First-principles data

| formula | space group | system | theory | result |
|---|---|---|---|---|
| ZnSnxSi1−xP2 (x = 0.125) | I-42d | configurationally random alloy | HSE06 | gaps to the conduction edge at other points (near k = (0.07, 0, 1)) 2.04 eV |
| GaxSc1−xTaO4 (x = 0.25) | P2/c | configurationally random alloy | HSE06 | gaps to the conduction edge at other points (near k = (0.37, 0, −0.1)) 6.13 eV |
| HfS1.744O0.256 | P-3m1 | random alloy | HSE06 | gaps to the conduction edge at other points (M) 2.28 eV; gaps to the conduction edge at other points (near k = (0, 0.29, 0.26)) 2.59 eV |
| Cu2ZnSi0.875Ge0.125S4 | Pmn21 | configurationally random alloy | HSE06 | gaps to the conduction edge at other points (near k = (0, 0, 0.4)) 2.93 eV; gaps to the conduction edge at other points (near k = (0, 0.5, 0.34)) 3.06 eV |